{"compound": "Zr2Co3CuAl2", "space_group": "No. 156", "method": "r2SCAN", "magnetization M [μB per atom]": 0.00}
{"compound": "ZnSc4Se2S", "space_group": "No. 10", "method": "r2SCAN", "EFG V_zz (Zn) [×10²¹ V/m²]": 4.76, "η_Q(Zn)": 0.29, "Zn NQCC (absolute value) [MHz]": 14.0, "maximum zinc nuclear quadrupole resonance (NQR) frequency [MHz]": 4.15, "EFG V_zz (S) [×10²¹ V/m²]": 0.74, "η_Q(S)": 0.61}
{"compound": "YSc2Al", "space_group": "No. 123", "system": "Y-site Hf (HfY), on 1 of 8 sublattice sites", "method": "r²SCAN+SOC", "substitution energy E_sub [eV]": 0.08}
{"compound": "CaBSi", "space_group": "No. 187", "system": "(11-20) surface, 10.6-Å-thick slab", "method": "PET-OMat-S (machine-learned potential)", "surface energy [J/m²]": 1.35}
{"compound": "FrU(PO4)2", "space_group": "No. 164", "method": "r²SCAN+U", "remark": "has imaginary modes; without LO-TO splitting", "highest-frequency Γ mode without LO–TO splitting [cm^-1]": 1265}
{"compound": "Cu2MnSiS4", "space_group": "Pmn21", "method": "r2SCAN", "average volume of copper atoms by Bader partitioning [Å^3]": 13.7, "average volume of manganese atoms by Bader partitioning [Å^3]": 13.7, "average volume of silicon atoms by Bader partitioning [Å^3]": 6.0, "average volume of sulfur atoms by Bader partitioning [Å^3]": 25.0}
{"compound": "SrZn2O3", "space_group": "No. 71", "system": "electron transport", "method": "r²SCAN + SOC", "maximum PF/τ at 300 K [×10¹⁰ W/(m K² s)]": 2.3, "maximum PF/τ at 600 K [×10¹⁰ W/(m K² s)]": 6.2, "maximum PF/τ at 900 K [×10¹⁰ W/(m K² s)]": 11}
{"compound": "RbNa2Ag3As2", "space_group": "R-3m", "method": "r²SCAN+rVV10", "splitting of the top two valence bands [eV]": 0.00}
{"compound": "CoPdGa2", "space_group": "No. 123", "method": "r2SCAN", "remark": "metallic, and in good metals electrons carry most of the heat", "Pugh ratio (K/G)": 2.77, "speed of sound (longitudinal) [km/s]": 5.07, "transverse sound velocity [km/s]": 2.50, "mean sound speed [km/s]": 2.81, "Θ_D [K]": 355, "glass limit of κ_lat [W m⁻¹ K⁻¹]": 1.0}
{"compound": "La2OTe2", "space_group": "No. 72", "system": "at T = 300 K", "method": "r²SCAN+rVV10", "lattice thermal conductivity along the a axis within a single 100 nm grain [W m⁻¹ K⁻¹]": 1.4, "intragrain lattice thermal conductivity along b for a grain size of 100 nm [W m⁻¹ K⁻¹]": 1.2, "phonon thermal conductivity in the c direction inside one 100 nm grain [W m⁻¹ K⁻¹]": 2.7}
{"compound": "GaScIn2N4", "space_group": "Cmmm", "method": "r2SCAN", "lowest optical-branch frequency at the BZ center (negative for an imaginary mode) [cm^-1]": -54.75}
{"compound": "Fr2MoF6", "space_group": "I4/mmm", "method": "HSE06", "theoretical direct gap E_g^dir [eV]": 2.32}
{"compound": "La2Ni2Sn", "space_group": "Immm", "method": "PBEsol", "intrinsic resistivity at 300 K [μΩ-cm]": 52.5}
{"compound": "SrCa2Zn2", "space_group": "Cmmm", "method": "r2SCAN", "unscreened Drude plasma energy [eV]": 4.31, "smallest principal Drude plasma energy ħω_p [eV]": 2.96, "first (lowest) plasmon energy [eV]": 3.80, "transparency bandwidth above the plasmon resonance [eV]": 0.00, "plasmonic quality factor −ε_1/ε_2 at 633 nm": 1.7, "percentage of solar radiation absorbed by an opaque slab [%]": 26}
{"compound": "Ba3Ge2Si2", "space_group": "No. 71", "method": "PET-OMat-S (machine-learned potential)", "polycrystalline shear modulus in the Voigt-Reuss-Hill approximation [GPa]": 15.74, "Hill Young's modulus E_H [GPa]": 40.60, "VRH Poisson's ratio": 0.290, "longitudinal wave velocity of the polycrystalline aggregate [km/s]": 3.320, "transverse sound velocity v_t of the polycrystalline aggregate [km/s]": 1.806, "elastic Debye temperature θ_D [K]": 192.7}
{"compound": "BeZnGe2N4", "space_group": "No. 82", "method": "PBEsol", "mean atomic volume [Å3/atom]": 10.2}
{"compound": "CrRuIrGa", "space_group": "No. 216", "method": "r2SCAN", "elastic constant C11 [GPa]": 408, "elastic constant C12 [GPa]": 174, "elastic constant C44 [GPa]": 169}
{"compound": "Y2ScRh3", "space_group": "No. 65", "method": "r2SCAN", "ε_2^inter(3 eV)": 7.9, "ε_2^inter(5 eV)": 10}
{"compound": "Sc2TeO6", "space_group": "No. 136", "system": "temperature: 300, grain: 20", "method": "Boltzmann equation in r²SCAN", "κ_l,avg (300 K, phonon BTE, r2SCAN) [W m⁻¹ K⁻¹]": 18.36, "lattice contribution to the thermal conductivity along the least conducting axis at 300 K, calculated by solving the BTE with the r²SCAN functional [W m⁻¹ K⁻¹]": 18.14, "lattice thermal conductivity anisotropy ratio κ_max/κ_min at 300 K (BTE, r2SCAN)": 1.04, "mean ratio of phonon line width to phonon frequency at 300 K (DFT-BTE, r2SCAN) [%]": 1.17, "fractional contribution of intermode tunnelling to κ_ph at T = 300 K from the phonon Boltzmann equation in r2SCAN [%]": 2.32, "average lattice thermal conductivity at 300 K for a grain size of 20 nm (r2SCAN) [W m⁻¹ K⁻¹]": 5.91}
{"compound": "Hg2C", "space_group": "No. 225", "method": "LDA (VWN)", "mean density of states in a window of roughly ±0.2 eV centred on E_F [states/eV per atom]": 0.355, "mean Fermi speed [10⁵ m/s]": 4.498}
{"compound": "NaNiIO6", "space_group": "No. 149", "method": "r2SCAN", "dominant Raman mode frequency [cm^-1]": 603, "area % of the strongest Raman peak": 39, "scattering efficiency of the most intense Raman band [×10⁻⁹ per cm per sr]": 1900, "total Raman scattering efficiency [×10⁻⁹ per cm per sr]": 4700, "mean optical dielectric constant": 4.84}
{"compound": "hexagonal NbN(10-10) deposited on cubic Cs2PbCl6(100)", "method": "r²SCAN+rVV10", "remark": "this method failed a lab check: work of separation", "W_sep [J/m²]": 0.187}
{"compound": "stibnite-type Bi2S3", "system": "Bi-site Sn (SnBi), 4c (0.01, 0.25, 0.17)", "method": "r²SCAN+rVV10 with HSE06 band edges", "remark": "further charges may be stable", "0–0 transition energy for electron capture starting from charge state 0 [eV]": 1.03, "Franck–Condon shift for electron capture at charge 0 [eV]": 0.35, "avg. phonon energy (e⁻ capture at q = 0) [meV]": 28, "Huang–Rhys factor S (lower bound, electron capture, q = 0)": 12.7, "classical barrier for electron capture by multiphonon emission at a center of charge 0 [eV]": 0.32, "luminescence peak if a centre of charge 0 captures an electron radiatively [eV]": 0.68}
{"compound": "defect chalcopyrite HgIn2Se4", "method": "r²SCAN + SOC", "remark": "The undoped crystal's own electrons and holes change the coefficient by 10 μV/K or more up to 10¹⁸ per cm³ at 900 K, and the second set's often at heavier doping and lower temperature too. Those values hang on the gap, and on giving electrons and holes the same relaxation time. r2SCAN usually makes a gap too narrow. HSE06 gives these bands a gap of 1.33 eV", "electrical conductivity per relaxation time σ/τ of the undoped material at 600 K [×10¹⁸ per Ω m s]": 0.00041, "electrical conductivity per relaxation time σ/τ of the undoped material at 900 K [×10¹⁸ per Ω m s]": 0.017}
{"compound": "Gd2MgSe4 spinel", "method": "r²SCAN+rVV10", "mean atomic volume [Å3/atom]": 28.4}
{"compound": "beta-La2WO6", "space_group": "P212121", "system": "Nb on W's site, site 4a at 0.05 0.73 0.82", "method": "r²SCAN with HSE06 band edges", "transition level ε(+2/+3) measured from the VBM [eV]": 0.36, "transition level ε(+2/+3) measured down from the CBM [eV]": 4.38}
{"compound": "Zn6S4SeTe", "space_group": "No. 156", "method": "MS-PBEl", "theoretical bandgap energy [eV]": 0.50}
{"compound": "Al7P2As3Sb2", "space_group": "No. 8", "method": "PBEsol", "mean atomic volume [Å3/atom]": 23.8}
{"compound": "RbK2OF", "space_group": "No. 11", "method": "r2SCAN", "electron effective mass at 9° from the c axis [m0]": 0.49, "electron effective mass m* along a direction tilted 9° from the reciprocal axis a* [m0]": 0.61, "electron effective mass along the b axis [m0]": 0.65}
{"compound": "amorphous Hf58Al42 oxynitride with 7% N", "method": "r²SCAN+rVV10", "remark": "a learned potential made the glass", "specific heat capacity in the harmonic approximation at 100 K [J/(g K)]": 0.127, "specific heat capacity in the harmonic approximation at 150 K [J/(g K)]": 0.198, "specific heat capacity in the harmonic approximation at 200 K [J/(g K)]": 0.258, "specific heat capacity in the harmonic approximation at 250 K [J/(g K)]": 0.305, "specific heat capacity in the harmonic approximation at 300 K [J/(g K)]": 0.341, "specific heat capacity in the harmonic approximation at 400 K [J/(g K)]": 0.388}
{"compound": "CrPt5", "space_group": "No. 123", "system": "+1% equibiaxial strain in (001)", "method": "r2SCAN", "remark": "doubtful: the run may have ended in a false, metastable or unconverged electronic or spin state", "mean density of states in a window of roughly ±0.2 eV centred on E_F [states/eV per atom]": 1.230, "max. atomic spin moment m_s [μB]": 0.006}
{"compound": "Sr2Mg4Sn3Bi", "space_group": "P-4m2", "system": "neutral Sn vacancy (5-fold site), 30-atom cell", "method": "HISS", "remark": "doubtful", "mean density of states in a window of roughly ±0.4 eV centred on E_F [states/eV per atom]": 0.247}